Simulation summary

Q: What does r2SCAN meta-GGA give for MgNi3Si6 (R-3m)?
A: The a-axis resistivity at 300 K is 8.2 uOhm cm and the electrical resistivity along the c axis at 300 K is 13 uOhm cm.